DFT results

r²SCAN+rVV10 run on trigonal S2 Sr3 Te1 (#164) finished: E_hull = 37 meV atom⁻¹, cohesive energy Ec = 4.72 eV atom⁻¹, ρ_calc = 4.16 g/cm³, DFT+SOC formation energy = -2.300 eV atom⁻¹
r²SCAN+rVV10 with HSE06 band edges run on cubic Si (100)/cubic YN (100) finished: valence band offset ΔEv (positive if lower in YN) = 0.827 eV, conduction band offset ΔEc (positive if lower in YN) = 0.878 eV
DFT-r2SCAN run on orthorhombic strontium indium aluminum oxide (Sr₂InAlO₅) (#36), at 300 K finished: third-order force as a percentage of the second-order force for classical thermal displacements = 17, 100 × τ_4ph⁻¹/τ_total⁻¹ for heat-carrying modes = 5, percentage of κ_lat carried by phonon coherences = 8
DFT-r2SCAN run on YRuCuSi2 (I-4m2) finished: optical absorption per unit volume of a small spherical particle in water between 400 and 700 nm = 22 μm²/μm³, optical absorption per unit volume of a small spherical particle in water between 700 and 1350 nm = 5.9 μm²/μm³